Computed values

compound; system; method; acoustic phonons' share of the holes' resistance, to the nearest 5% [%]; holes' density-of-states mass on HSE06's bands [mₑ]
2H-WSeS; carriers: holes; PBEsol, with HSE06's band energies; 55; 0.69